Calculated properties

1. HfCuGe [P-62m]: DFT (r2SCAN) unit cell volume (9 atoms) 142.3 Å³
2. Fe21O23 [P1]: r2SCAN+U unit cell volume (44 atoms) 459.8 Å³
3. cinnabar-type HgSe [P3121]: r2SCAN+rVV10 unit cell volume 156.7 Å³, number of atoms in the cell 6
4. PdGaSn [F4̄3m, no. 216]: r2SCAN+D3(BJ)-ATM unit cell volume (12 atoms) 236.5 Å³